Calculated properties

HSE06+BSE run on SnCl3Br (#31) finished: lowest direct exciton binding energy = 2.319 eV, E_opt (first bright exciton) = 2.967 eV
PBE0 run on m-zirconia, (Sc_Zr–Hf_Zr) defect complex finished: (2+/0) transition level above the valence band = 0.62 eV, (0/-) acceptor level above the valence band = 0.96 eV
r2SCAN+rVV10 run on SiH4 (silane) (#217), -2.4% biaxial strain in the (111) plane, other dimensions held (remark: doubtful) finished: mh* (harmonic average over directions) = 1.189 m0
r²SCAN run on AgHg2BS4 (#82), on the lattice of AgHg2BSe4 finished: calculated lowest direct band-gap energy E_dir = 0.246 eV
r²SCAN run on Ti5Ge (#11) finished: magnetic moment = 0.03 μ_B/atom
HSE run on InAl4S7 (#31) finished: maximum absolute site-projected moment within In spheres = 0.22 μB
r2SCAN+rVV10 run on Na2BaSnTe4 (I-42m) finished: heat of formation = -1.06 eV/atom
r2SCAN+rVV10 run on α2-Ti3Al(0001)/rhombohedral B6P(0001) finished: minimum distance across the interface d_min = 2.31 Å, interface dipole = -0.582 eV